Calculated properties

BaY2Mg2C3 in I4/mmm by DFT (r2SCAN) => unit cell volume (Z = 2) 325.0 Å³, volume per atom 20.31 Å³
RhNiSi2 in P4mm by DFT (PBEsol) => unit cell volume (Z = 1) 49.24 Å³, volume per atom 12.31 Å³
B2 HfIr by DFT (r2SCAN) => unit cell volume 34.79 Å³, number of formula units Z 1
La2SbTe in R-3m by DFT (PBEsol) => unit cell volume (hexagonal axes) 398.1 Å³, number of formula units Z 3
HfSTe in P3m1 by PBE+D3(BJ) => unit cell volume 75.36 Å³, number of formula units Z 1, volume per atom 25.12 Å³
Zn3InAlO6 in R3m by DFT (r2SCAN) => unit cell volume (hexagonal axes) 393.9 Å³, number of atoms in the cell 33
CoNiSi4 in C2/m by DFT (PBE) => unit cell volume (24 atoms) 314.5 Å³
CsVAs2Se7 in C2 by MACE-MPA-0 (machine-learned potential) => unit cell volume 714.6 Å³, number of atoms in the cell 22